First-principles data

* SrAg (#63): revTPSS magnetic moment per atom 0.0 μ_B/atom
* AlGe3N5 (#36): r2SCAN meta-GGA magnetic moment per atom 0.0 μ_B/atom
* Ni2Te (#12): r2SCAN meta-GGA (remark: the magnetic order is undecided) magnetic moment per atom 0.1 μ_B/atom
* Ti3FeRh2Al3 (P-62m): r2SCAN meta-GGA magnetic moment per atom 0.0 μ_B/atom
* Hf6PtC4 (#63): HSE06 hybrid DFT magnetic moment per atom 0.0 μ_B/atom
* TiMoPt4Ag2 (#115): r2SCAN+rVV10 magnetic moment per atom 0.5 μ_B/atom
* Y4NiCr3O12 (P-1): r2SCAN+U magnetic moment per atom 0.2 μ_B/atom
* AmSe2Br2 (#12): r2SCAN+rVV10 magnetic moment per atom 1.3 μ_B/atom
* Mg7Si8O22(O2) (#12): r2SCAN meta-GGA magnetic moment per atom 0.0 μ_B/atom
* Zr2TaNb6Pb (#123): DFT (PBEsol) magnetic moment per atom 0.0 μ_B/atom
* Gd2AgAl3 (R-3m): r2SCAN meta-GGA magnetic moment per atom 0.0 μ_B/atom
* La2Os (#62): r2SCAN meta-GGA magnetic moment per atom 0.0 μ_B/atom